With r2SCAN, we obtain for Ca2GaAl (Cmcm) an avg. Bader charge (Ca) of 1.26 e, an avg. Bader charge (Ga) of -1.94 e and an avg. Bader charge (Al) of -0.58 e.
With r2SCAN+rVV10, we obtain for CH3N2ORb (Pbca, No. 61) an avg. Bader charge (Rb) of 0.87 e, an avg. Bader charge (C) of 1.86 e, an avg. Bader charge (O) of -1.33 e, an avg. Bader charge (N) of -1.32 e and an avg. Bader charge (H) of 0.41 e.